[r2SCAN] NbMo7 (P4/mmm): stiffness coefficient c11 = 411 GPa, stiffness coefficient c12 = 218 GPa, stiffness coefficient c13 = 152 GPa, stiffness coefficient c33 = 473 GPa, stiffness coefficient c44 = 96.8 GPa, stiffness coefficient c66 = 161 GPa
[r2SCAN+rVV10] SrAgBiSe3 (P21/m): stiffness coefficient c44 = 17.9 GPa, stiffness coefficient c55 = 18.3 GPa, stiffness coefficient c66 = 39.1 GPa, stiffness coefficient c15 = -5.0 GPa, stiffness coefficient c25 = -0.4 GPa, stiffness coefficient c35 = -1.7 GPa
[r2SCAN+U] calcium cobalt palladium oxide (Ca2CoPdO5) (Cmc21): stiffness coefficient c11 = 277 GPa, stiffness coefficient c12 = 86.4 GPa, stiffness coefficient c13 = 72.8 GPa, stiffness coefficient c22 = 232 GPa, stiffness coefficient c23 = 131 GPa, stiffness coefficient c33 = 118 GPa
[r2SCAN+U+rVV10] cesium iron chloride (Cs3Fe2Cl9) (P63/mmc): stiffness coefficient c11 = 31.0 GPa, stiffness coefficient c12 = 12.0 GPa, stiffness coefficient c13 = 7.8 GPa, stiffness coefficient c33 = 33.7 GPa, stiffness coefficient c44 = 7.9 GPa
[r2SCAN] RhZn5 (Immm): stiffness coefficient c11 = 212 GPa, stiffness coefficient c12 = 72.6 GPa, stiffness coefficient c13 = 116 GPa, stiffness coefficient c22 = 282 GPa, stiffness coefficient c23 = 52.1 GPa, stiffness coefficient c33 = 241 GPa
[r2SCAN+U and HSE06] MnAl2TiO6 (R3): stiffness coefficient c11 = 399 GPa, stiffness coefficient c12 = 179 GPa, stiffness coefficient c13 = 113 GPa, stiffness coefficient c33 = 333 GPa, stiffness coefficient c44 = 94.4 GPa, stiffness coefficient c14 = 20.7 GPa
[r2SCAN] strontium fluoride (SrF3) (P21/m): stiffness coefficient c44 = 40.1 GPa, stiffness coefficient c55 = 10.5 GPa, stiffness coefficient c66 = 27.3 GPa, stiffness coefficient c15 = -2.2 GPa, stiffness coefficient c25 = -9.0 GPa, stiffness coefficient c35 = 7.9 GPa
[r2SCAN+U] Mn2NbV3(PO4)6 (P1): stiffness coefficient c11 = 191 GPa, stiffness coefficient c12 = 107 GPa, stiffness coefficient c13 = 101 GPa, stiffness coefficient c22 = 208 GPa, stiffness coefficient c23 = 101 GPa, stiffness coefficient c33 = 216 GPa
[r2SCAN] intermetallic Nb15Rh (Pm-3m): stiffness coefficient c11 = 284 GPa, stiffness coefficient c12 = 133 GPa, stiffness coefficient c44 = 34.6 GPa
[r2SCAN] La3Ag2Zn (P4/mmm): stiffness coefficient c11 = 74.0 GPa, stiffness coefficient c12 = 44.3 GPa, stiffness coefficient c13 = 42.7 GPa, stiffness coefficient c33 = 69.9 GPa, stiffness coefficient c44 = 25.5 GPa, stiffness coefficient c66 = 29.3 GPa
[r2SCAN] Y8Zn2In (C2/m): stiffness coefficient c46 = 4.9 GPa
[r2SCAN] La3AgSiSe7 (P63): stiffness coefficient c11 = 93.6 GPa, stiffness coefficient c12 = 32.4 GPa, stiffness coefficient c13 = 39.5 GPa, stiffness coefficient c33 = 97.4 GPa, stiffness coefficient c44 = 28.1 GPa
[r2SCAN] ordered Mg3In0.5Ga0.5 (P4/mmm): stiffness coefficient c11 = 72.1 GPa, stiffness coefficient c12 = 33.5 GPa, stiffness coefficient c13 = 32.2 GPa, stiffness coefficient c33 = 72.6 GPa, stiffness coefficient c44 = 25.2 GPa, stiffness coefficient c66 = 26.0 GPa
[r2SCAN+rVV10] Y8CP3Te4 (R-3m): stiffness coefficient c11 = 152 GPa, stiffness coefficient c12 = 38.7 GPa, stiffness coefficient c13 = 52.8 GPa, stiffness coefficient c33 = 141 GPa, stiffness coefficient c44 = 64.1 GPa, stiffness coefficient c14 = -18.5 GPa
[r2SCAN] V2P (divanadium phosphide) (Pnma): stiffness coefficient c44 = 138 GPa, stiffness coefficient c55 = 104 GPa, stiffness coefficient c66 = 142 GPa
[r2SCAN] Mg4Ag2In3 (P-1): stiffness coefficient c11 = 84.0 GPa, stiffness coefficient c12 = 46.6 GPa, stiffness coefficient c13 = 37.6 GPa, stiffness coefficient c22 = 74.7 GPa, stiffness coefficient c23 = 45.5 GPa, stiffness coefficient c33 = 79.5 GPa
[r2SCAN+rVV10 and r2SCAN] BaIn2Te4 (I422): stiffness coefficient c11 = 38.3 GPa, stiffness coefficient c12 = 16.0 GPa, stiffness coefficient c13 = 15.2 GPa, stiffness coefficient c33 = 61.2 GPa, stiffness coefficient c44 = 16.9 GPa, stiffness coefficient c66 = 15.0 GPa
[r2SCAN] Ta4FePt (P4/mcc): stiffness coefficient c11 = 321 GPa, stiffness coefficient c12 = 182 GPa, stiffness coefficient c13 = 161 GPa, stiffness coefficient c33 = 424 GPa, stiffness coefficient c44 = 85.4 GPa, stiffness coefficient c66 = 48.7 GPa
[r2SCAN] ordered Hf0.5Zr1.5Si (Fmm2): stiffness coefficient c11 = 261 GPa, stiffness coefficient c12 = 77.2 GPa, stiffness coefficient c13 = 75.8 GPa, stiffness coefficient c22 = 246 GPa, stiffness coefficient c23 = 76.6 GPa, stiffness coefficient c33 = 256 GPa
[r2SCAN+U] KCe(SO4)2·H2O (P21/c): stiffness coefficient c44 = 15.8 GPa, stiffness coefficient c55 = 24.4 GPa, stiffness coefficient c66 = 19.3 GPa, stiffness coefficient c15 = 6.3 GPa, stiffness coefficient c25 = 10.2 GPa, stiffness coefficient c35 = 6.7 GPa
[r2SCAN+rVV10] potassium niobium chloride (KNb2Cl11) (P-1): stiffness coefficient c44 = 7.6 GPa, stiffness coefficient c55 = 8.1 GPa, stiffness coefficient c66 = 2.3 GPa, stiffness coefficient c14 = -2.3 GPa, stiffness coefficient c15 = 0.8 GPa, stiffness coefficient c16 = 0.7 GPa
[r2SCAN] intermetallic TiFe2Pt8 (C2/m): stiffness coefficient c46 = 11.2 GPa
[r2SCAN] Cu2CdGeSe2S2 (C2): stiffness coefficient c11 = 103 GPa, stiffness coefficient c12 = 59.3 GPa, stiffness coefficient c13 = 44.6 GPa, stiffness coefficient c22 = 94.8 GPa, stiffness coefficient c23 = 60.8 GPa, stiffness coefficient c33 = 106 GPa
[r2SCAN] intermetallic Sc2Fe3Co (R-3m): stiffness coefficient c11 = 226 GPa, stiffness coefficient c12 = 74.6 GPa, stiffness coefficient c13 = 74.9 GPa, stiffness coefficient c33 = 246 GPa, stiffness coefficient c44 = 76.5 GPa, stiffness coefficient c14 = 15.7 GPa
[r2SCAN] CuMgZnF6 (P42nm) (remark: elastically unstable): stiffness coefficient c11 = 145 GPa, stiffness coefficient c12 = 103 GPa, stiffness coefficient c13 = 89.8 GPa, stiffness coefficient c33 = 189 GPa, stiffness coefficient c44 = -18.2 GPa, stiffness coefficient c66 = 93.3 GPa
[r2SCAN+rVV10] ordered Ba2SiTe2.5Se1.5 (P1): stiffness coefficient c44 = 20.1 GPa, stiffness coefficient c55 = 17.8 GPa, stiffness coefficient c66 = 10.8 GPa, stiffness coefficient c14 = -0.5 GPa, stiffness coefficient c15 = 1.2 GPa, stiffness coefficient c16 = -1.4 GPa
[r2SCAN] intermetallic La3ScGa2 (Ibam): stiffness coefficient c44 = 11.3 GPa, stiffness coefficient c55 = 19.6 GPa, stiffness coefficient c66 = 18.6 GPa
[r2SCAN] ordered Cd0.5Zn0.5SiAs2 (I-4): stiffness coefficient c11 = 112 GPa, stiffness coefficient c12 = 50.6 GPa, stiffness coefficient c13 = 55.7 GPa, stiffness coefficient c33 = 104 GPa, stiffness coefficient c44 = 54.2 GPa, stiffness coefficient c66 = 50.8 GPa
[r2SCAN] Sc6TeSe2S3 (C2/m): stiffness coefficient c44 = 81.2 GPa, stiffness coefficient c55 = 50.0 GPa, stiffness coefficient c66 = 33.9 GPa, stiffness coefficient c15 = 15.9 GPa, stiffness coefficient c25 = -4.4 GPa, stiffness coefficient c35 = -14.9 GPa
[r2SCAN] scandium titanium nitride (ScTi3N4) (Cmmm): stiffness coefficient c11 = 526 GPa, stiffness coefficient c12 = 131 GPa, stiffness coefficient c13 = 167 GPa, stiffness coefficient c22 = 567 GPa, stiffness coefficient c23 = 128 GPa, stiffness coefficient c33 = 523 GPa
[r2SCAN+rVV10] La4BiAsS2 (P2/m): stiffness coefficient c46 = 23.0 GPa
[r2SCAN] CdPtRh2O6 (Cmmm): stiffness coefficient c44 = 43.5 GPa, stiffness coefficient c55 = 58.7 GPa, stiffness coefficient c66 = 118 GPa